{"compound": "Sr2Ca2Sb2Se", "space_group": "I4/mmm", "method": "r²SCAN", "hole mass (harmonic mean over directions) [m_e]": 0.378}
{"compound": "Cs2KRbS2", "space_group": "P-4m2, No. 115", "method": "LDA", "remark": "doubtful", "hole mass (harmonic mean over directions) [m_e]": 2.176}